With r2SCAN, we obtain for La5B2O2N4 (C2/m, no. 12) an imaginary part of the dielectric constant due to interband transitions at 3 eV of 3.0 and an imaginary part of the dielectric constant due to interband transitions at 5 eV of 4.4.
With r2SCAN, we obtain for IrPd3Ge4 (Pm, no. 6) an imaginary part of the dielectric constant due to interband transitions at 0.5 eV of 48, an imaginary part of the dielectric constant due to interband transitions at 0.75 eV of 32, an imaginary part of the dielectric constant due to interband transitions at 1 eV of 21, an imaginary part of the dielectric constant due to interband transitions at 1.25 eV of 24, an imaginary part of the dielectric constant due to interband transitions at 1.5 eV of 24 and an imaginary part of the dielectric constant due to interband transitions at 2 eV of 21.
With r2SCAN+rVV10, we obtain for TeSe (I4/mmm, no. 139) an imaginary part of the dielectric constant due to interband transitions at 0.5 eV of 56, an imaginary part of the dielectric constant due to interband transitions at 0.75 eV of 31, an imaginary part of the dielectric constant due to interband transitions at 1 eV of 30, an imaginary part of the dielectric constant due to interband transitions at 1.25 eV of 43, an imaginary part of the dielectric constant due to interband transitions at 1.5 eV of 38 and an imaginary part of the dielectric constant due to interband transitions at 2 eV of 14.
Calculations on Mg4In5Al (P4/m, no. 83) with r2SCAN yield an imaginary part of the dielectric constant due to interband transitions at 3 eV of 5.9 and an imaginary part of the dielectric constant due to interband transitions at 5 eV of 1.1.